Calculated properties

* Sr2MgPd4Sb3 (P-4m2, no. 115): DFT (r2SCAN) bulk modulus 80 GPa
* ordered InSe0.5S0.5 (P4/nmm, no. 129), 2/2 superlattice: DFT-PBEsol θ_D^el 210.1 K
* Na7Y2(P3O10)(P2O7)2 (P2/c, no. 13): DFT (r2SCAN) effective mass of electrons at an angle of 8° to the crystallographic c axis 0.55 mₑ, effective electron mass in the b direction 0.56 mₑ, m_e* at 8° from the (100) plane normal 0.64 mₑ
* HfNiRh2 (P4/mmm): DFT (r2SCAN) free-carrier plasma frequency 4.86 eV, Fermi velocity v_F (rms) 4.15 ×10⁵ m/s, ρ_0 × λ 9.65 ×10⁻¹⁶ Ω m², ħω_p,min 4.63 eV, maximum plasma frequency 4.98 eV, ρλ product along the best axis 8.94 ×10⁻¹⁶ Ω m²
* CeMgNi2As2 (P-3m1, no. 164): DFT (r2SCAN) average partial charge on cerium by Bader partitioning 1.52 e, average partial charge on magnesium by Bader partitioning 1.63 e, average partial charge on nickel by Bader partitioning -0.41 e, average partial charge on arsenic by Bader partitioning -1.17 e
* La3Rh (Pnma, no. 62): DFT (r2SCAN) free-carrier plasma frequency 1.96 eV, Fermi velocity v_F (rms) 2.14 ×10⁵ m/s, ρ_0 × λ 29.6 ×10⁻¹⁶ Ω m², ħω_p,min 1.85 eV, maximum plasma frequency 2.04 eV, ρλ product along the best axis 28.4 ×10⁻¹⁶ Ω m²
* Ca2HfO4 (I4/mmm): DFT-PBEsol formation energy per atom -3.2 eV/atom
* ZrIr (P2_1/m, no. 11): DFT (r2SCAN) optical absorption per unit volume of a small spherical particle in water between 400 and 700 nm 12 μm²/μm³, optical absorption per unit volume of a small spherical particle in water between 700 and 1350 nm 4.6 μm²/μm³